DFT results

compound & space group & theory & KR (300 K, MLIP) [GPa] \\
\hline
Li2Mg4Hf9N14 & P-3m1, no. 164 & a learned potential, Reuss's bound at 300 K, on a structure that the potential relaxed and DFT didn't & 193 \\